Computed values

Formula; Space group; Theory; Result
BaIn4Ge3; P4/mmm; DFT (LDA); "unit-cell volume 203.9 Å³; number of atoms in the cell 8; volume per atom 25.49 Å³"
CsRbTe; F-43m, #216; hybrid DFT (HSE06); "unit-cell volume (12 atoms) 675.7 Å³; volume per atom 56.31 Å³"
WOBr₄; I4, #79; optPBE-vdW; "unit-cell volume 334.4 Å³; number of formula units Z 2; volume per atom 27.86 Å³"
L21 Cu₂ZrAl; -; DFT (PBE); "unit-cell volume 244.2 Å³; number of atoms in the cell 16"